Calculated properties

At the r²SCAN level, Ca2GdOsO6 in C2/m shows a theoretical band gap of 1.06 eV.

According to HSE06, Tm2Ni2Al in Immm has a theoretical band gap of 0.00 eV.

According to HSE06, CaZnSi2N4 in I-4 has a theoretical band gap of 4.13 eV.

At the an optimally tuned hybrid with spin-orbit coupling level, InSiAsO6 in P312 shows a theoretical band gap of 5.62 eV.

At the HSE06 level, Pb2Bi2Se5 in P-3m1 shows a theoretical band gap of 0.92 eV.

According to HSE06, MgMn3SeSTe2 in Cm (at the lattice parameters of MgCd3SeSTe2) has a theoretical band gap of 1.69 eV.

According to PBEsol, BaMgAg2V2O8 in P-3 (+1.5% axial strain in the [1-100] direction) has a theoretical band gap of 2.72 eV.

At the evGW0@r2SCAN level, NaBaTiBiO6 in F-43m ((001) plane strained biaxially by +0.5%) shows a theoretical band gap of 2.68 eV.

At the PBEsol+SOC level, Mn2GeI6 in P-31m (remark: not the ground state) shows a theoretical band gap of 1.21 eV.

According to HSE06, Ba4BiAs2 in I-42d has a theoretical band gap of 0.00 eV.

According to HISS, Ru2Ni3Al3Si2 in Amm2 ((001) biaxial strain, ε_∥ = +3%, ε_⊥ = 0) has a theoretical band gap of 0.00 eV.

According to PBEsol, HfTi2Al4 in I4/mmm has a theoretical band gap of 0.00 eV.

At the HSE06 level, NaAgFeCl4 in I2_12_12_1 shows a theoretical band gap of 3.52 eV.

At the r²SCAN level, NaBaBiHfO6 in F-43m shows a theoretical band gap of 2.06 eV.

According to HSE06, C12H16OSe2 in P-1 has a theoretical band gap of 3.87 eV.

At the r²SCAN level, Ir2PdZn6 in P-31m shows a theoretical band gap of 0.00 eV.